First-principles data

AmOI (space group #129)
functional: r2SCAN+rVV10
C_V,m at 50 K: 30.9 J/(mol K)
C_V,m at 100 K: 47.7 J/(mol K)
C_V,m at 200 K: 62.7 J/(mol K)
C_V,m at 298 K: 68.4 J/(mol K)
C_V,m at 600 K: 73.2 J/(mol K)
C_V,m at 1000 K: 74.1 J/(mol K)

GaB4P4Sb (space group Imm2)
functional: r²SCAN
lowest zone-center optical phonon frequency (negative if imaginary): 102.7 cm^-1
coefficient of linear expansion at room temperature averaged over the three principal axes: 3.421 ppm/K
Grüneisen parameter at room temperature: 0.678
Cp (300 K): 174.2 J/(mol K)
298.15 K entropy: 159.3 J/(mol K)